{"compound": "La2CuTiS5", "space_group": "Cmc21", "system": "at 600 K", "method": "r2SCAN", "cubic-to-harmonic force ratio in percent at classical thermal displacements": 25, "percent 4-phonon contribution to τ⁻¹ of heat-carrying phonons": 12, "percentage of κ_lat carried by phonon coherences": 16}